First-principles data

| crystal | space group | theory | remark | result |
|---|---|---|---|---|
| Sc3VO6 | Ia-3 | r2SCAN+U | - | magnetic moment 0.00 μB per formula unit |
| O6SbTaTi | P-1, triclinic | r2SCAN+U | - | magnetic moment per formula unit 0.00 μB |
| Bi2MnO6 | P-31m, trigonal | HSE06 hybrid DFT | not the ground state | total magnetic moment 5.00 μB/formula unit |
| Na6Mn7O14 | R-3 | PBE+U | another spin order may be lower | net magnetic moment per formula unit 27.0 μB |